First-principles data

compound	space group	functional	CIE 1976 lightness	CIELAB red-green coordinate a*	b*	chroma C*
hexagonal BaAuZn	P-6m2, no. 187	DFT-r2SCAN	81	-2	4	5